- Ta2HSe4 in R3m, no. 160: r²SCAN (remark: the magnetic order is undecided) total magnetic moment 0.75 μB/formula unit
- Fe2WMoAs4 in Pm, no. 6: GGA-PBEsol (remark: another spin order may be lower) total magnetic moment 3.88 μB/formula unit
- Pt5Ba7 in C2/m, no. 12: r²SCAN total magnetic moment 0.00 μB/formula unit
- CuAu7(SeO3)8 in P1: optB86b-vdW total magnetic moment 0.00 μB/formula unit
- Na2Ba4C12H7 in P3m1, no. 156: r2SCAN+rVV10 total magnetic moment 0.00 μB/formula unit
- UBe2Ba2O6 in R-3m, no. 166: r2SCAN+U total magnetic moment 2.00 μB/formula unit
- Ta3LaO9 in P21/m, no. 11: r²SCAN total magnetic moment 0.00 μB/formula unit
- Cs3Mn2F6 in I4/mmm: r2SCAN+U total magnetic moment 0.00 μB/formula unit
- CuPb4Se4Br in P3m1, no. 156: HSE total magnetic moment 0.00 μB/formula unit
- InPtNi4 in F-43m, no. 216: r²SCAN total magnetic moment 1.76 μB/formula unit
- In3MoO7 in P21: r2SCAN+U (remark: the magnetic order is undecided) total magnetic moment 1.00 μB/formula unit
- GaMnNb in I4mm, no. 107: LDA (VWN) (remark: doubtful) total magnetic moment 0.00 μB/formula unit
- Ti2Cl3Br3 in Cm, no. 8: PBE+D3(BJ) (remark: another spin order may be lower) total magnetic moment 2.0 μB/formula unit
- SnKSb in P63mc, no. 186: r2SCAN+rVV10 total magnetic moment 0.00 μB/formula unit
- CrIn2ScO6 in R3, no. 146: HSE (remark: other calculations of this phase find no net moment) total magnetic moment 3.0 μB/formula unit
- La2Si2Sb in R-3m: r²SCAN total magnetic moment 0.00 μB/formula unit